Calculated properties

With r2SCAN+rVV10, we obtain for K(100) deposited on Ba2HfS4(001) a smallest cross-interface atomic separation of 3.00 angstrom and an interfacial dipole energy of -0.600 eV.

With r2SCAN+rVV10 with HSE06 band edges, we obtain for a film of Ir(001) on Si2N2O(010) an electron barrier height of 4.33 eV.

With PBEsol, we obtain for CaMg3O4 in Cmmm, orthorhombic a Debye characteristic temperature from elastic data of 816.5 K.

With PBEsol, we obtain for TiV3In2C2 in P3m1, trigonal (remark: without LO-TO splitting) a maximum zone-center phonon frequency (no LO-TO splitting) of 690 cm-1.